DFT results

Compound & Space group & Theory & Result \\
\hline
ZrTiN₂ & P6̄m2 & MACE-MPA-0 (machine-learned potential) & lowest optical-branch frequency at the BZ center (negative for an imaginary mode) 190.1 cm^-1 \\
VFeP & F4̄3m & PBEsol & lowest optical-branch frequency at the BZ center (negative for an imaginary mode) 307.6 cm^-1; optical anisotropy Δn (ne − no) 0.000 \\